Computed values

Crystal, Symmetry, System, Theory, Remark, Result, lab value
cubic Zr₄Ir₂N, "Fd3̄m, no. 227", -, r²SCAN, -, ρ 10.58 g cm⁻³; ΔE vs. competing phases -15 meV atom⁻¹; cohesive energy 7.17 eV atom⁻¹; electronic DOS g(E_F) 0.74 per eV per atom, -
rhombohedral AgFeO₃, "R3̄, no. 148", -, HSE, -, maximum absolute site-projected moment within Fe spheres 3.84 μB; maximum absolute site-projected moment within Ag spheres 0.66 μB; maximum absolute site-projected moment within O spheres 0.18 μB, -
KEr2Cu3Se5, Cmcm, -, r2SCAN shifted to the HSE06 gap, -, static index of refraction (electronic only) 2.71; ion-clamped dielectric constant 7.34; RI at 589 nm 3.04; Δn (long-wavelength limit) 0.141; birefringence value (Δn) at λ = 589 nm 0.205; direct absorption edge (α = 1 μm⁻¹) 2.41 eV, -
tetragonal BeGeP₂, "I4̄2d, no. 122", -, r²SCAN, -, "r2SCAN-BTE κ_l ∥ a at 300 K 66.38 W/m-K; phonon thermal conductivity along b at 300 K from r²SCAN Boltzmann transport calculations 66.38 W/m-K; κ_L,c(300 K) from DFT (r2SCAN) + phonon BTE 69.99 W/m-K; phonon mean free path at 50% cumulative lattice thermal conductivity at 300 K (BTE, r2SCAN) 520.1 nm; lattice contribution to the thermal conductivity at 300 K (directional average, single isotope per element, r2SCAN + BTE) 80.74 W/m-K; fractional four-phonon contribution to the inverse lifetime of heat-carrying phonons at 300 K from Boltzmann transport theory at the r2SCAN level 5.4 %", -
rhombohedral Ge₂SiC, "R3m, no. 160", -, r²SCAN, -, D(E) averaged from about 0.4 eV below to about 0.4 eV above E_F 0.092 states/eV per atom, -
Be3Mn4Si3O12S, P-43n, -, r2SCAN0, -, bulk elastic modulus 128 GPa, "bulk modulus 111 GPa (helvite, single crystal, single-crystal compression)"
SrMg2N2, P-3m1, -, r²SCAN, -, bulk elastic modulus 102 GPa, -
cubic Cs₂NiF₆, "Fm3̄m, no. 225", conduction-band electrons, r2SCAN+U + spin-orbit coupling, "The electrons are so heavy that they may hop rather than move in bands, which the calculation assumes", largest ratio of power factor to scattering time at 300 K 8.5 ×10¹⁰ W/(m K² s); largest ratio of power factor to scattering time at 600 K 6.6 ×10¹⁰ W/(m K² s); largest ratio of power factor to scattering time at 900 K 4.8 ×10¹⁰ W/(m K² s), -
tetragonal ScPaV₂O₈, "I4̄, no. 82", -, r²SCAN, -, 3d orbital population per Sc atom (occupied states) 1.1; Sc 3d-band center vs. VBM (occupied states) -5.19 eV; 6d orbital population per Pa atom (occupied states) 1.5; Pa 6d-band center vs. VBM (occupied states) -6.16 eV; 5f orbital population per Pa atom (occupied states) 1.4; Pa 5f-band center vs. VBM (occupied states) -4.47 eV, -
monoclinic Ti₄Mo₃, "C2/m, no. 12", +3% isotropic strain within the (100) plane, r²SCAN, -, strain-induced change in total energy 16.61 meV atom⁻¹; mean biaxial stress (tension positive) 5.635 GPa, -
TlMnCrS3, P21/m, -, r²SCAN, -, convex hull distance ΔE_hull 33 meV atom⁻¹; cohesive energy 3.85 eV atom⁻¹; ρ 5.18 g cm⁻³; formation energy with SOC -0.883 eV atom⁻¹, -
Cr₃C₂(100) [Pnma]/InSe(0001) [R3m] interface, -, -, r2SCAN+rVV10, -, shortest nearest-neighbor distance across the interface 2.31 Å; interfacial dipole shift -0.54 eV, -